- C10H16ClN3O3 (space group P-1, No. 2): r2SCAN+rVV10 calculated least direct gap 1.93 eV
- InCuSnS3 (space group P21/m): GGA-PBEsol (remark: doubtful) mean electronic relative permittivity 15.07, long-wavelength refractive index (mean over directions) 3.882